{"formula": "Cu₂NpIrO₈", "sg": "Cmmm, No. 65", "xc": "r2SCAN", "sizes of spin moments (with spin-orbit coupling, Cu) [μB]": 0.72, "sizes of spin moments (with spin-orbit coupling, Np) [μB]": 0.20, "sizes of spin moments (with spin-orbit coupling, Ir) [μB]": 0.37}
{"formula": "GaNbO₄ (gallium niobate)", "sg": "P2₁2₁2, No. 18", "xc": "MS1", "electron effective mass [electron masses]": 1.13}
{"formula": "YScMg₁₄", "sg": "P4/mmm, No. 123", "xc": "r2SCAN", "volume [Å³ per atom]": 23.2}
{"formula": "CuHg₂GaSe₄", "sg": "I4̄2m, No. 121", "case": "hole carriers", "xc": "r2SCAN + spin-orbit coupling", "remark": "The undoped crystal's own electrons and holes change the coefficient by 10 μV/K or more up to 10¹⁹ per cm³ at 300 K, up to 10²⁰ at 600 K and up to 10²⁰ at 900 K, and the second set's often at heavier doping and lower temperature too. Those values, of which some even have their sign reversed, hang on the gap, and on giving electrons and holes the same relaxation time. r2SCAN can close a real gap", "highest power factor over relaxation time (300 K) [×10¹⁰ W/(m K² s)]": 12, "highest power factor over relaxation time (600 K) [×10¹⁰ W/(m K² s)]": 35, "highest power factor over relaxation time (900 K) [×10¹⁰ W/(m K² s)]": 53}